Calculated properties

Formula, Space group, System, Method, Calculated band gap E_g [eV]
AcLaTl2Se2S2, P2/m, strained +1.5% in shear between [010] and [100], HSE12, 2.78
Ti3Ga, Pm-3n, -, HSE06, 0.00